{"compound": "TiPd₈Sb₂", "space_group": "Immm, orthorhombic", "method": "r2SCAN meta-GGA", "volume [Å³ per atom]": 16}
{"compound": "Cs₂HgI₂F₂", "space_group": "I4/mmm, tetragonal", "method": "r2SCAN+rVV10", "volume [Å³ per atom]": 32}